{"formula": "IrCo5Ti6", "sg": "Immm", "xc": "PBEsol+DMFT", "Sommerfeld parameter γ [mJ/(mol K²)]": 55.85}